formula	symmetry	functional	result
tetragonal NiCoLaAs₂	P4/nmm	r²SCAN + spin-orbit coupling	local orbital moment on Co for spin quantisation along the c axis 0.053 μ_B; local orbital moment on Ni for spin quantisation along the c axis 0.000 μ_B; μ_orb of Co (spins ∥ a) 0.051 μ_B; μ_orb of Ni (spins ∥ a) 0.002 μ_B
tetragonal CrGaSbO₆	P4₂nm	r²SCAN + spin-orbit coupling	local orbital moment on Cr for spin quantisation along the c axis -0.027 μ_B